Simulation summary

Formula, Space group, Theory, Absorption cross section per unit volume of a small sphere in water from 400 to 700 nm [μm²/μm³], Absorption cross section per unit volume of a small sphere in water from 700 to 1350 nm [μm²/μm³]
D023 Al₃Ti, I4/mmm, DFT (r2SCAN), 12, 3.7
BIn₂LaRu₂, P4/mmm, DFT (r2SCAN), 14, 6.3